crystal  space group  functional  direct optical absorption onset E_onset at 1 μm⁻¹ [eV]  computed offset of the absorption onset above the band gap [eV]  direct optical absorption onset E_onset at 10 μm⁻¹ [eV]  589 nm absorption coefficient due to k-conserving transitions [per μm]  limiting efficiency of a 0.5-micrometre-thick solar cell based on the direct absorption spectrum [%]
KAuF4  I4/mcm  r2SCAN shifted to the HSE06 gap  5.57  0.96  6.73  0.00  0.0